Computed values

We ran GW (G₀W₀@HSE06) on CuIn2AsS2 (I-4m2) and found that its quasiparticle weight at valence top is 0.73 and its quasiparticle weight at conduction bottom is 0.79.
We ran GW (G₀W₀@r2SCAN) on PtSnSe (Pca2_1) and found that its quasiparticle weight at valence top is 0.78 and its quasiparticle weight at conduction bottom is 0.78.
We ran GW (G₀W₀@HSE06) on Cu2HgGeSe3S (Cm) and found that its quasiparticle weight at valence top is 0.73 and its quasiparticle weight at conduction bottom is 0.77.
We ran GW (G₀W₀@r2SCAN) on ordered Mg0.9375Zn0.0625O (P4/mmm) and found that its quasiparticle weight at valence top is 0.80, its quasiparticle weight at conduction bottom is 0.86 and its computed band gap with spin-orbit coupling is 7.42 eV.